1. LaSi2 deposited on AlN(0001): r2SCAN with HSE06 band edges (remark: this method failed its lab check) electron barrier 1.90 eV, hole barrier 3.71 eV
2. hexagonal Nb2AlC(0001)/orthorhombic YCuS2(100): r2SCAN+rVV10 with HSE06 band edges (remark: this method failed a lab check: a barrier's change between two metals on one substrate) electron barrier 0.656 eV, hole barrier 2.00 eV
3. single-layer WSi2N4 supported on ZrTe2: r2SCAN+rVV10 with HSE06 band edges (remark: this method failed a lab check: a barrier's change between two contacts, against spectra) electron barrier 1.99 eV, hole barrier 0.707 eV
4. Rh2Ge on CdSe(000-1): r2SCAN with HSE06 band edges (remark: this method failed a lab check: a barrier's change between two contacts on one III–V crystal; this method failed a lab check: a barrier's change between two nitrides or other such compounds on Si or Ge) electron barrier -0.11 eV, hole barrier 1.53 eV
5. cubic PrB6(111)/trigonal La2O3(0001): r2SCAN+rVV10 with HSE06 band edges (remark: this method failed a lab check: a barrier's change between two metals on one substrate; 4f levels left out) electron barrier 1.76 eV, hole barrier 3.51 eV
6. MoSi2 deposited on Si(111), with interfacial Zr: r2SCAN with HSE06 band edges (remark: this method failed its lab check) electron barrier 0.63 eV, hole barrier 0.49 eV
7. Fm-3m NbC(100) on Cm B4C(010): r2SCAN+rVV10 with HSE06 band edges (remark: this method failed a lab check: a barrier's change between two metals on one substrate) electron barrier 2.35 eV, hole barrier 1.43 eV
8. tetragonal Ni3P(110)/tetragonal Cu2ZnGeS4(110): r2SCAN+rVV10 with HSE06 band edges (remark: this method failed a lab check: a barrier's change between two metals on one substrate) electron barrier 0.37 eV, hole barrier 1.29 eV